DFT results

[r2SCAN+rVV10] Sn3Se2S in Immm: mean Bader basin volume V_Bader of Sn = 23.1 Å3, mean Bader basin volume V_Bader of Se = 29.7 Å3, mean Bader basin volume V_Bader of S = 27.0 Å3
[r²SCAN] tetragonal ordered TiFeRhIn₀.₅Ga₀.₅ in P-4m2: mean Bader basin volume V_Bader of Ti = 9.9 Å3, mean Bader basin volume V_Bader of Fe = 13.7 Å3, mean Bader basin volume V_Bader of Rh = 19.3 Å3, mean Bader basin volume V_Bader of In = 16.6 Å3, mean Bader basin volume V_Bader of Ga = 13.2 Å3